We ran r²SCAN on orthorhombic SrLaZn4 in Imm2, no. 44 and found that its volume of the conventional unit cell is 275.0 Å³ and its number of formula units Z is 2. We ran r²SCAN on orthorhombic MgCd3S2Te2 in Amm2, no. 38 and found that its volume of the conventional unit cell (16 atoms) is 471.2 Å³. We ran SevenNet-l3i5 (machine-learned potential) on tetragonal EuPtGe3 in I4mm, no. 107 and found that its volume of the conventional unit cell (Z = 2) is 207.3 Å³ and its volume per atom is 20.73 Å³. We ran r²SCAN on rhombohedral NdMo6O2S6 in R-3, no. 148 and found that its volume of the conventional unit cell (hexagonal axes) is 774.9 Å³ and its number of atoms in the cell is 45. We ran r²SCAN on orthorhombic TiAlRu in Pmma, no. 51 and found that its volume of the conventional unit cell is 360.3 Å³ and its number of formula units Z is 8. We ran GGA-PBEsol on β-RbCuC2 and found that its volume of the conventional unit cell is 97.59 Å³ and its number of formula units Z is 1. When hexagonal Sn2S3Se in P-6m2, no. 187 is calculated with PBE+D3(BJ), the volume of the conventional unit cell is 267.3 Å³, the number of formula units Z is 2 and the volume per atom is 22.27 Å³. When SrInGeH in P3m1 is calculated with LAK, the volume of the conventional unit cell is 92.32 Å³, the number of formula units Z is 1 and the volume per atom is 23.08 Å³. We ran r²SCAN on Sc2H2S in P-3m1 and found that its volume of the conventional unit cell is 62.40 Å³, its number of formula units Z is 1 and its volume per atom is 12.48 Å³. We ran HSE06 on rhombohedral Y2Sc3AgSe8 in R3m, no. 160 and found that its volume of the conventional unit cell (hexagonal axes) is 1132 Å³ and its number of formula units Z is 3. When CsRb3Lu4Hf4O16 in C2/m is calculated with r²SCAN, the volume of the conventional unit cell is 1044 Å³ and the number of formula units Z is 2. We ran GGA-PBE on tetragonal Ti5Ga3 in I4/mcm, no. 140 and found that its volume of the conventional unit cell (Z = 4) is 524.5 Å³. When tetragonal IrNi4 in I4/m, no. 87 is calculated with GGA-PBEsol, the volume of the conventional unit cell (Z = 2) is 111.3 Å³. When orthorhombic PdPt7Sn in Imm2, no. 44 is calculated with optPBE-vdW, the volume of the conventional unit cell is 293.1 Å³ and the number of atoms in the cell is 18. We ran r2SCAN+rVV10 on ZnTaNi2 in P4/mmm and found that its volume of the conventional unit cell is 50.69 Å³, its number of formula units Z is 1 and its volume per atom is 12.67 Å³. When NiAs-type NbS in P63/mmc, no. 194 is calculated with SevenNet-0 (machine-learned potential), the volume of the conventional unit cell is 63.46 Å³ and the number of formula units Z is 2. When tetragonal SrCu2O2 in I41/amd, no. 141 is calculated with WC, the volume of the conventional unit cell (Z = 4) is 287.2 Å³. When rhombohedral Sr3Au2Al7 in R-3m, no. 166 is calculated with GGA-PBEsol, the volume of the conventional unit cell (hexagonal axes, Z = 3) is 766.1 Å³. When rhombohedral Co6NiPdSi8 in R3, no. 146 is calculated with r²SCAN, the volume of the conventional unit cell (hexagonal axes) is 528.4 Å³ and the number of formula units Z is 3. When orthorhombic Cs2Ag2Si3C in Pmm2, no. 25 is calculated with GGA-PBEsol, the volume of the conventional unit cell is 342.5 Å³, the number of formula units Z is 1 and the volume per atom is 42.82 Å³. We ran r²SCAN on monoclinic SrYAu2Zn2 in C2/m, no. 12 and found that its volume of the conventional unit cell is 274.8 Å³ and its number of atoms in the cell is 12. When rhombohedral SrMg2Pd in R3m, no. 160 is calculated with SevenNet-l3i5 (machine-learned potential), the volume of the conventional unit cell (hexagonal axes) is 328.3 Å³, the number of atoms in the cell is 12 and the volume per atom is 27.36 Å³. When orthorhombic SrNiRuSi2 in F222, no. 22 is calculated with r²SCAN, the volume of the conventional unit cell (20 atoms) is 350.2 Å³. When CoPS in P21/c is calculated with r2SCAN+rVV10, the volume of the conventional unit cell is 160.1 Å³ and the number of formula units Z is 4.